Within vdW-DF, Pt₈MoHf (space group P1̄, triclinic) is found to have a unit cell volume (10 atoms) of 166.1 Å³ and a volume per atom of 16.61 Å³. In2AlGaSe6 (space group P1) was studied in r2SCAN meta-GGA, where its volume of the conventional unit cell equals 275.2 Å³, its number of formula units Z equals 1 and its volume per atom equals 27.52 Å³. AlIr2O6 (space group P321) was studied in r2SCAN meta-GGA, where its unit cell volume (Z = 3) equals 266.5 Å³. CaFeB (space group P4/nmm) was studied in r²SCAN+rVV10, where its volume of the unit cell equals 105.4 Å³ and its number of atoms in the cell equals 6.